Calculated properties

Cd2 O1 Te1 [#122]
functional: DFT (r2SCAN)
isochoric heat capacity (50 K): 41.6 J/(mol K)
isochoric heat capacity (100 K): 65.2 J/(mol K)
isochoric heat capacity (200 K): 84.8 J/(mol K)
isochoric heat capacity (298 K): 92.0 J/(mol K)
isochoric heat capacity (600 K): 97.6 J/(mol K)
isochoric heat capacity (1000 K): 98.8 J/(mol K)

Cu2 In2 S3 Te1 [#5]
functional: DFT (r2SCAN)
isochoric heat capacity (50 K): 69.6 J/(mol K)
isochoric heat capacity (100 K): 125.6 J/(mol K)
isochoric heat capacity (200 K): 172.8 J/(mol K)
isochoric heat capacity (298 K): 186.4 J/(mol K)
isochoric heat capacity (600 K): 196.0 J/(mol K)
isochoric heat capacity (1000 K): 198.4 J/(mol K)

dissakisite-(La) (CaLaMgAl₂Si₃O₁₂(OH))
functional: DFT (r2SCAN)
isochoric heat capacity (50 K): 33 J/(mol K)
isochoric heat capacity (100 K): 114 J/(mol K)
isochoric heat capacity (200 K): 260 J/(mol K)
isochoric heat capacity (298 K): 352 J/(mol K)
isochoric heat capacity (600 K): 473 J/(mol K)
isochoric heat capacity (1000 K): 515 J/(mol K)

LiErW2O8 [P2/c]
functional: DFT (r2SCAN)
isochoric heat capacity (50 K): 40 J/(mol K)
isochoric heat capacity (100 K): 96 J/(mol K)
isochoric heat capacity (200 K): 176 J/(mol K)
isochoric heat capacity (298 K): 221 J/(mol K)
isochoric heat capacity (600 K): 272 J/(mol K)
isochoric heat capacity (1000 K): 289 J/(mol K)

Al3 Co1 O6 [#146]
functional: r²SCAN+U
isochoric heat capacity (50 K): 4 J/(mol K)
isochoric heat capacity (100 K): 28 J/(mol K)
isochoric heat capacity (200 K): 104 J/(mol K)
isochoric heat capacity (298 K): 158 J/(mol K)
isochoric heat capacity (600 K): 220 J/(mol K)
isochoric heat capacity (1000 K): 238 J/(mol K)

monoclinic PrAl₃(BO₃)₄
functional: DFT (r2SCAN)
isochoric heat capacity (50 K): 22 J/(mol K)
isochoric heat capacity (100 K): 82 J/(mol K)
isochoric heat capacity (200 K): 208 J/(mol K)
isochoric heat capacity (298 K): 292 J/(mol K)
isochoric heat capacity (600 K): 414 J/(mol K)
isochoric heat capacity (1000 K): 462 J/(mol K)

CsNaTiO3 [Cmcm]
functional: DFT (r2SCAN)
isochoric heat capacity (50 K): 28.8 J/(mol K)
isochoric heat capacity (100 K): 62.4 J/(mol K)
isochoric heat capacity (200 K): 102.6 J/(mol K)
isochoric heat capacity (298 K): 121.8 J/(mol K)
isochoric heat capacity (600 K): 141.0 J/(mol K)
isochoric heat capacity (1000 K): 146.4 J/(mol K)

Cs2 Ir1 O12 Te3 [#12]
functional: DFT (r2SCAN)
isochoric heat capacity (50 K): 76 J/(mol K)
isochoric heat capacity (100 K): 158 J/(mol K)
isochoric heat capacity (200 K): 275 J/(mol K)
isochoric heat capacity (298 K): 344 J/(mol K)
isochoric heat capacity (600 K): 416 J/(mol K)
isochoric heat capacity (1000 K): 436 J/(mol K)

Al2 Mg1 Te4 [#82]
functional: r²SCAN+rVV10
isochoric heat capacity (50 K): 67.2 J/(mol K)
isochoric heat capacity (100 K): 109.9 J/(mol K)
isochoric heat capacity (200 K): 149.8 J/(mol K)
isochoric heat capacity (298 K): 162.4 J/(mol K)
isochoric heat capacity (600 K): 171.5 J/(mol K)
isochoric heat capacity (1000 K): 173.6 J/(mol K)

F4 Mo1 Na2 O2 [#14]
functional: DFT (r2SCAN)
isochoric heat capacity (50 K): 41.4 J/(mol K)
isochoric heat capacity (100 K): 96.3 J/(mol K)
isochoric heat capacity (200 K): 157.5 J/(mol K)
isochoric heat capacity (298 K): 183.6 J/(mol K)
isochoric heat capacity (600 K): 210.6 J/(mol K)
isochoric heat capacity (1000 K): 218.7 J/(mol K)

WMo [Fd-3m]
functional: DFT (r2SCAN)
isochoric heat capacity (50 K): 9.4 J/(mol K)
isochoric heat capacity (100 K): 29.2 J/(mol K)
isochoric heat capacity (200 K): 43.0 J/(mol K)
isochoric heat capacity (298 K): 46.6 J/(mol K)
isochoric heat capacity (600 K): 49.0 J/(mol K)
isochoric heat capacity (1000 K): 49.6 J/(mol K)

Cu1 S4 Sc1 Zr1 [#74]
functional: DFT (r2SCAN)
isochoric heat capacity (50 K): 34.3 J/(mol K)
isochoric heat capacity (100 K): 88.2 J/(mol K)
isochoric heat capacity (200 K): 141.4 J/(mol K)
isochoric heat capacity (298 K): 158.2 J/(mol K)
isochoric heat capacity (600 K): 170.1 J/(mol K)
isochoric heat capacity (1000 K): 172.9 J/(mol K)